Simulation summary

- La7Ni2S2 [Imm2, No. 44]: r²SCAN E_above_hull 132 meV per atom, cohesive energy per atom 4.76 eV/atom, mass per unit volume 6.35 g/cm^3
- C9H8Br2O [P2_1/c, No. 14]: r²SCAN+rVV10 E_above_hull 174 meV per atom, cohesive energy per atom 4.82 eV/atom, mass per unit volume 2.18 g/cm^3
- ordered Hf0.5Zr0.5PdSn [Pm, No. 6]: r²SCAN E_above_hull 0.0 meV per atom, cohesive energy per atom 5.28 eV/atom, mass per unit volume 9.38 g/cm^3, formation energy per atom including spin-orbit coupling -0.818 eV/atom
- C13H19BO3 [P-1, No. 2]: r²SCAN+rVV10 E_above_hull 148 meV per atom, cohesive energy per atom 4.74 eV/atom, mass per unit volume 1.29 g/cm^3